Computed values

compound, space group, functional, remark, result
Rb3CuCd2Cl9, P-3m1, r2SCAN+rVV10, -, magnetic moment 1.00 μB per formula unit
Li4Sc2MgB2 (lithium scandium magnesium boride), "P-6m2, hexagonal", r²SCAN, -, total magnetic moment per formula unit 0.58 μB
VPd6Cu2, C2/m, r²SCAN, -, net magnetic moment 0.00 μB per formula unit
intermetallic VCo, "Pm-3m, cubic", WC, -, magnetic moment 1.86 μB per formula unit
Rh3CuH2 (rhodium copper hydride), "R-3m, rhombohedral", r²SCAN, the magnetic order is undecided, total magnetic moment 0.00 μB/formula unit
Ba2TiMnO6 (barium titanium manganese oxide), "P4/mmm, tetragonal", HSE06, not the ground state, total magnetic moment 3.0 μB/formula unit
LaGeO6P, "P-1, triclinic", r2SCAN+rVV10, -, total spin moment 0.00 μB per formula unit
Y2FeTiO6 (yttrium iron titanium oxide), "P21/c, monoclinic", r²SCAN, -, magnetic moment per formula unit 0.00 μB
VCs2I3F, "Immm, orthorhombic", LDA+U, another spin order may be lower, total magnetic moment 3.00 μB per formula unit
Ga3VO7 (gallium vanadium oxide), "R3m, rhombohedral", r2SCAN+U, -, magnetic moment 0.00 μB per formula unit
FeO, Fm-3m, PBE, other calculations of this phase find no net moment, total magnetic moment 4.00 μB/formula unit
MgZr3Co2, P4/mmm, r²SCAN, -, net moment per formula unit 0.00 μB
Ba2NdAlO5 (barium neodymium aluminum oxide), "P21, monoclinic", r2SCAN+rVV10, 4f moments left out, total magnetic moment 0.00 μB per formula unit
Li2ZrN2, P-3m1, r2SCAN+D4, -, total spin moment 0.00 μB per formula unit
MgVF6 (magnesium vanadium fluoride), "C2/m, monoclinic", r2SCAN+D3(BJ), -, net moment m per formula unit 1.00 Bohr magnetons
CuTi2O5, C2/c, r2SCAN+U, -, total magnetic moment 0.00 μB per formula unit
intermetallic Ni3Fe, "I4/mmm, tetragonal", LDA, -, magnetic moment 4.38 μB/formula unit
YScHfSe5 (yttrium scandium hafnium selenide), "C2, monoclinic", r2SCAN+rVV10, -, net moment m per formula unit 0.00 Bohr magnetons
WCo3, Pmmm, PBEsol, another spin order may be lower, net moment m per formula unit 2.13 Bohr magnetons
FePt2Ni9, Cmmm, PBEsol, another spin order may be lower, total magnetic moment 9.88 μB/formula unit
Nb12Sn3Sb (niobium tin antimonide), "Pmmm, orthorhombic", r²SCAN, -, magnetic moment 0.00 μB/formula unit
RbIrF4, C2/c, r²SCAN, -, total spin moment 0.00 μB per formula unit
intermetallic Hf3Zn5, "Cmmm, orthorhombic", r2SCAN+rVV10, -, net moment 0.00 μB/formula unit
La8TiP, C2, r²SCAN, -, net moment 0.00 μB/formula unit
NaMn2O4 (sodium manganese oxide), "Pmmn, orthorhombic", r2SCAN+U, -, total magnetic moment 0.00 μB per formula unit
intermetallic MnCo3Al4, "P4/mmm, tetragonal", PBEsol, doubtful: a reported test of magnetic order or of stability may not show what is said of it, magnetic moment per formula unit 1.80 μB
LiIn5Se4S4, F-43m, r2SCAN+rVV10, -, net magnetic moment 0.00 μB per formula unit
Y2HfCu4Ge4 (yttrium hafnium copper germanide), "Immm, orthorhombic", r²SCAN, -, net magnetic moment 0.00 μB/formula unit
SrMnTeO6, P312, r²SCAN, other calculations of this phase find no net moment, total spin moment per formula unit 3.00 μB
Heusler VRu2Si, -, MS2, in its own antiferromagnetic order, net moment 0.00 μB/formula unit
intermetallic Os2Al3, "I4/mmm, tetragonal", r²SCAN, -, total spin moment 0.00 μB/formula unit
Cs3Bi2Cu3S6 (cesium bismuth copper sulfide), "P2/c, monoclinic", r²SCAN, -, net magnetic moment 0.00 μB/formula unit